Q: What does PBEsol give for Sc2SbSe in #62?
A: The unit cell volume is 360.2 Å³ and the number of formula units Z is 4.

Q: What does PBEsol give for Nb7WCo16 in #215?
A: The volume of the conventional unit cell is 291.8 Å³ and the number of formula units Z is 1.

Task: estimate the r²SCAN result for Rh3Pb7 in #229.
Answer: unit cell volume 950.8 Å³ and number of atoms in the cell 40

Q: What does HSE12 give for SiGe5Sb8 in Cc?
A: The unit cell volume is 1719 Å³ and the number of formula units Z is 4.

Q: What does PET-MAD-S 1.6+D3(BJ) (machine-learned potential) give for AlSb?
A: The cell volume (8 atoms) is 232.9 Å³.

Q: What does r²SCAN give for Ta2VIr in #225?
A: The unit-cell volume is 250.9 Å³ and the number of formula units Z is 4.

Task: estimate the r²SCAN result for LiSc5Zr3N9 in Fmm2.
Answer: cell volume (Z = 4) 828.0 Å³

Task: estimate the r²SCAN+D3(BJ) result for GeS2 in P21/c.
Answer: cell volume (12 atoms) 291.1 Å³

Q: What does r²SCAN+U give for Fr2Rb2V3F10 in I4/mmm?
A: The unit cell volume (Z = 2) is 576.0 Å³ and the volume per atom is 16.94 Å³.

Task: estimate the r²SCAN result for ErMo2SbO9 in C2/c.
Answer: cell volume 1590 Å³, number of formula units Z 8 and volume per atom 15.29 Å³

Q: What does r²SCAN+rVV10 give for NiFeAl2S5 in #17?
A: The cell volume is 1205 Å³, the number of atoms in the cell is 72 and the volume per atom is 16.74 Å³.

Q: What does PBEsol give for ThSi2-type USi2?
A: The volume of the unit cell is 207.1 Å³ and the number of atoms in the cell is 12.

Task: estimate the SCAN result for alpha-Li2O.
Answer: unit cell volume 95.28 Å³ and number of atoms in the cell 12

Q: What does r²SCAN give for Mg5In6Sn in #71?
A: The unit-cell volume (24 atoms) is 561.6 Å³.

Q: What does LDA give for Sn4AsS2Cl in Pm?
A: The unit cell volume (Z = 1) is 192.1 Å³.

Task: estimate the PBEsol result for Pb4ZnS5 in #79.
Answer: volume of the unit cell 479.6 Å³, number of formula units Z 2 and volume per atom 23.98 Å³

Q: What does r²SCAN give for Hf2Zr5C3N4 in #160?
A: The unit cell volume (hexagonal axes) is 518.7 Å³ and the number of atoms in the cell is 42.

Task: estimate the PBE+D3(BJ) result for LiBiNF in #160.
Answer: unit cell volume (hexagonal axes, Z = 3) 173.1 Å³ and volume per atom 14.42 Å³

Q: What does r²SCAN give for SrAu in Pm-3m?
A: The cell volume V (Z = 1) is 55.20 Å³.

Q: What does PET-OMAD-S (machine-learned potential) give for Rb4Pt2S2TeSe in #8?
A: The volume of the conventional unit cell is 572.3 Å³, the number of formula units Z is 2 and the volume per atom is 28.62 Å³.

Task: estimate the LDA result for Ga4AlP2As3 in #160.
Answer: volume of the conventional unit cell (hexagonal axes) 635.5 Å³ and number of formula units Z 3

Q: What does optPBE-vdW give for MgPtCuIn in #216?
A: The conventional cell volume (Z = 4) is 270.4 Å³.

Task: estimate the PET-MAD-S 1.6 (machine-learned potential) result for ZnSiP2 in #25.
Answer: conventional cell volume (Z = 1) 75.63 Å³

Q: What does PBEsol0 give for CsSnI3 in #140?
A: The volume of the conventional unit cell is 907.5 Å³ and the number of atoms in the cell is 20.

Q: What does SCAN give for Hg2TeS in P4/mmm?
A: The volume of the unit cell is 96.88 Å³ and the number of atoms in the cell is 4.

Q: What does GAM give for Sc4Co in #87?
A: The cell volume (10 atoms) is 211.9 Å³ and the volume per atom is 21.19 Å³.

Task: estimate the PBEsol result for Ca2VRh3 in #166.
Answer: cell volume V (hexagonal axes) 309.0 Å³ and number of atoms in the cell 18

Task: estimate the PBE result for B20 RuSi.
Answer: unit-cell volume 106.7 Å³ and number of formula units Z 4

Task: estimate the r²SCAN result for NiIr3Sb12 in R-3.
Answer: volume of the conventional unit cell (hexagonal axes) 1208 Å³ and number of formula units Z 3

Q: What does PBEsol give for Ag6Au2Al in #71?
A: The unit cell volume (18 atoms) is 297.2 Å³ and the volume per atom is 16.51 Å³.

Q: What does PBEsol give for Au2PbPAs in #38?
A: The unit cell volume is 448.1 Å³, the number of formula units Z is 4 and the volume per atom is 22.40 Å³.

Task: estimate the r²SCAN result for TlF3 in #62.
Answer: conventional cell volume 200.3 Å³, number of atoms in the cell 16 and volume per atom 12.52 Å³